{"formula": "monoclinic InAlF4", "sg": "C2/c", "xc": "HSE06", "theoretical smallest direct gap [eV]": 3.69, "theoretical band gap with SOC [eV]": 3.17}
{"formula": "trigonal KNaTeBr6", "sg": "P312", "xc": "r2SCAN", "lowest zone-centre optic mode frequency (negative when imaginary) [cm-1]": 10.14, "mean electronic dielectric constant ε∞": 3.347, "orientationally averaged refractive index in the long-wavelength limit": 1.829, "extraordinary minus ordinary refractive index": -0.067}
{"formula": "triclinic Lu4Zr3O12", "sg": "P1", "case": "at 300 K", "xc": "r2SCAN", "a-axis lattice thermal conductivity of a single 100 nm grain [W m⁻¹ K⁻¹]": 2.2, "b-axis κph within one 100 nm crystallite [W m⁻¹ K⁻¹]": 2.1, "lattice thermal conductivity κL of an individual 100 nm crystallite along the c axis [W m⁻¹ K⁻¹]": 2.0}
{"formula": "monoclinic Cs2Rb3KI6", "sg": "C2/m", "xc": "r²SCAN+rVV10", "distance between the nearest potassium and iodine atoms [angstrom]": 3.61, "distance between the nearest rubidium and iodine atoms [angstrom]": 3.61, "distance between the nearest cesium and iodine atoms [angstrom]": 3.76}
{"formula": "triclinic Li3BP2O8", "sg": "P-1", "xc": "r2SCAN", "average on-site IFC (Li) [N/m]": 65, "average on-site IFC (B) [N/m]": 493, "average on-site IFC (P) [N/m]": 1058, "average on-site IFC (O) [N/m]": 392}
{"formula": "orthorhombic La4Ga6O15", "sg": "Ima2", "xc": "r2SCAN", "elastic stiffness constant C11 [GPa]": 207, "elastic stiffness constant C12 [GPa]": 80.0, "elastic stiffness constant C13 [GPa]": 91.4, "elastic stiffness constant C22 [GPa]": 205, "elastic stiffness constant C23 [GPa]": 99.6, "elastic stiffness constant C33 [GPa]": 220}
{"formula": "BaCl2", "sg": "P-62m", "experiment": "BaCl2 (Pnma): bulk modulus = 47.2 GPa", "xc": "r²SCAN+rVV10", "slope of Eg versus pressure [meV/GPa]": -26.3, "theoretical band gap volume deformation potential [eV]": 1.04, "theoretical slope of the minimum direct gap vs. ln(V/V0) [eV]": 1.04, "bulk modulus [GPa]": 39.5}
{"formula": "orthorhombic MgPtCuAu", "sg": "Pmmm", "xc": "r2SCAN", "absolute value of eQV_zz/h at the copper nucleus [MHz]": 13.2, "highest ν_NQR(Cu) [MHz]": 7.35}
{"formula": "Mo (110) coating on Sc-terminated ScB2 (11−21)", "xc": "r²SCAN+rVV10", "work of separation [J/m^2]": 3.05, "work of adhesion Wad (at most 2γ_metal) [J/m^2]": 3.05, "contact angle (CA) [degrees]": 95, "separation between the metal and substrate slabs [angstrom]": 1.88}
{"formula": "L12 TiPd3", "case": "(111)-oriented surface, sites: 2", "xc": "the study of adsorption in the RPA (on RPBE's orbitals and structures)", "RPA energy of atop CO relative to its most stable non-atop site [eV]": 0.28}
{"formula": "orthorhombic Zr6MnFe5", "sg": "Immm", "xc": "r²SCAN with spin–orbit coupling", "spin-only saturation magnetization μ₀M_s [T]": 0.40}
{"formula": "rhombohedral Bi2Te2Se (0001)/rhombohedral Bi2Te2S (0001)", "xc": "r²SCAN+rVV10", "work of separation [J/m^2]": 0.298, "closest atomic contact across the interface [angstrom]": 3.87, "interface dipole (ID) [eV]": -0.00352}